Calculated properties

When the R-3c InBO3(10-14)/P4_12_12 SiO2(001) heterojunction is calculated with r²SCAN+rVV10 with HSE06 band edges, the Ev(InBO3) - Ev(SiO2) is 0.15 eV and the Ec(InBO3) - Ec(SiO2) is -2.65 eV.
When the I-42d ZnSnSb2(100)/P-4m2 HgCdTe2(001) [zincblende (100)] heterojunction is calculated with r²SCAN+rVV10 (remark: not checked against measurements), the Ev(ZnSnSb2) - Ev(HgCdTe2) is 0.55 eV and the Ec(ZnSnSb2) - Ec(HgCdTe2) is 0.56 eV.
When the P-4m2 Si3Ge(110) [diamond structure (100)]/Pnma La2TiO5(100) heterojunction, lattice match 3 is calculated with r²SCAN+rVV10 with HSE06 band edges, the Ev(Si3Ge) - Ev(La2TiO5) is 3.90 eV and the Ec(Si3Ge) - Ec(La2TiO5) is -0.369 eV.
When R-3m CdCN2(01-12) on Fd-3m MgSc2S4(100) is calculated with r²SCAN+rVV10 with HSE06 band edges, the Ev(CdCN2) - Ev(MgSc2S4) is 0.32 eV and the Ec(CdCN2) - Ec(MgSc2S4) is 1.31 eV.
We ran r²SCAN+rVV10 with HSE06 band edges on the Aea2 Si2CN4(100)/F-43m CdTe(100) heterojunction and found that its Ev(Si2CN4) - Ev(CdTe) is -1.94 eV and its Ec(Si2CN4) - Ec(CdTe) is 2.54 eV.
When the P6_3/mmc InSe(0001)/F-43m ZnSe(111)A heterojunction is calculated with r²SCAN+rVV10 with HSE06 band edges, the Ev(InSe) - Ev(ZnSe) is -0.66 eV and the Ec(InSe) - Ec(ZnSe) is -1.88 eV.
When the Pnma LaYO3(100)/C2/c Ba2ZnO3(001) heterojunction is calculated with r²SCAN+rVV10 with HSE06 band edges, the Ev(LaYO3) - Ev(Ba2ZnO3) is 0.04 eV and the Ec(LaYO3) - Ec(Ba2ZnO3) is 1.92 eV.
We ran r²SCAN+rVV10 with HSE06 band edges on the R-3m YOF(0001)/I-42d CuPN2(110) heterojunction and found that its Ev(YOF) - Ev(CuPN2) is -2.13 eV and its Ec(YOF) - Ec(CuPN2) is 1.24 eV.
We ran r²SCAN+rVV10 with HSE06 band edges on the I4/mmm Nd2O2Te(101)/P-3m1 La2O3(01-11) heterojunction (remark: 4f levels left out) and found that its Ev(Nd2O2Te) - Ev(La2O3) is 2.78 eV and its Ec(Nd2O2Te) - Ec(La2O3) is -0.325 eV.
When Fd-3m MgSc2S4(110) on Fm-3m MgS(100) is calculated with r²SCAN+rVV10 with HSE06 band edges, the Ev(MgSc2S4) - Ev(MgS) is -0.0690 eV and the Ec(MgSc2S4) - Ec(MgS) is -1.30 eV.
We ran r²SCAN+rVV10 with HSE06 band edges on the Ia-3 Mg3P2(110)/R-3m KTbS2(10-14) heterojunction (remark: 4f levels left out) and found that its Ev(Mg3P2) - Ev(KTbS2) is 1.04 eV and its Ec(Mg3P2) - Ec(KTbS2) is 0.13 eV.
When the Cm ScAl3N4(010) [wurtzite (11-20)]/P6_3/mmc CuScO2(10-10) heterojunction is calculated with r²SCAN+rVV10 with HSE06 band edges, the Ev(ScAl3N4) - Ev(CuScO2) is -0.440 eV and the Ec(ScAl3N4) - Ec(CuScO2) is 0.948 eV.